Simulation summary

Al1 As2 In1 [No. 156] / SevenNet-0 (machine-learned potential) / unit-cell volume (12 atoms) 318.1 Å³ / volume per atom 26.51 Å³
K1 Te1 [No. 63] / r²SCAN+rVV10 / unit-cell volume 991.2 Å³ / number of atoms in the cell 24
Al1 As3 In3 N1 [No. 160] / MACE-MPA-0 (machine-learned potential) / unit-cell volume (hexagonal axes) 586.2 Å³ / number of formula units Z 3
In1 Sn1 Te2 [No. 123] / SevenNet-0 (machine-learned potential) / unit-cell volume 129.1 Å³ / number of atoms in the cell 4 / volume per atom 32.27 Å³